{"compound": "Ti2Pd9Cu", "space_group": "P4/mmm", "method": "r2SCAN", "absorption of a small sphere in water (400 to 700 nm) [μm²/μm³]": 9.3, "absorption of a small sphere in water (700 to 1350 nm) [μm²/μm³]": 2.7}
{"compound": "UVSe3", "space_group": "Pnma, orthorhombic", "method": "r2SCAN shifted to the HSE06 gap", "refractive index at long wavelengths": 3.49, "electronic permittivity": 12.2, "refractive index at 589 nm": 3.09, "birefringence at long wavelengths": 0.270, "birefringence at 589 nm": 0.717, "onset of direct absorption at 1 per μm [eV]": 1.19}
{"compound": "V4GeC2", "space_group": "R-3m, rhombohedral", "method": "r2SCAN", "plasma frequency [eV]": 3.40, "rms Fermi velocity [×10⁵ m/s]": 2.86, "resistivity times mean free path [×10⁻¹⁶ Ω m²]": 14.3, "lowest plasma frequency [eV]": 3.06, "highest plasma frequency [eV]": 3.56, "resistivity times mean free path along best axis [×10⁻¹⁶ Ω m²]": 12.5}
{"compound": "ZnBeGe2N4", "space_group": "I-4", "system": "holes", "method": "HSE06 + spin-orbit coupling", "Seebeck coefficient at 900 K (doping 1e+18 per cm³) [μV/K]": 780, "Seebeck coefficient at 900 K (doping 1e+19 per cm³) [μV/K]": 582, "Seebeck coefficient at 900 K (doping 1e+20 per cm³) [μV/K]": 386, "Seebeck coefficient at 900 K (doping 1e+21 per cm³) [μV/K]": 205}